Formula	Space group	Theory	Result
BaMn2Sb2	I4/mmm, no. 139	vdW-DF3-opt2	cell volume 260.5 Å³; number of formula units Z 2
Hg4Se3Te	R3m, no. 160	r2SCAN	cell volume (hexagonal axes) 744.0 Å³; number of formula units Z 3
Sr2CuFe2O5	Immm, no. 71	PBE+U	cell volume 267.0 Å³; number of formula units Z 2; volume per atom 13.35 Å³
wurtzite GaAs	P63mc	GFN1-xTB (tight binding)	cell volume (4 atoms) 96.31 Å³; volume per atom 24.08 Å³
chalcopyrite CuAlS2	I-42d	r2SCAN	cell volume (Z = 4) 293.8 Å³
InTeCl	C2/m	rev-vdW-DF2	cell volume 416.3 Å³; number of atoms in the cell 12
Nb	Im-3m	PBE	cell volume 36.15 Å³; number of atoms in the cell 2; volume per atom 18.08 Å³
CdBeSeTe	R3m	PBEsol	cell volume (hexagonal axes) 300.6 Å³; number of formula units Z 3